Simulation summary

We ran r²SCAN+rVV10 on Mg3Ga2Br8 (space group C2/m) and found that its gallium electric field gradient (Vzz) is -1.48 ×10²¹ V/m², its EFG asymmetry parameter η at the Ga site is 0.04, its magnitude of e²qQ/h at the Ga site is 6.14 MHz and its highest zero-field quadrupole resonance frequency of the Ga nuclei is 3.07 MHz.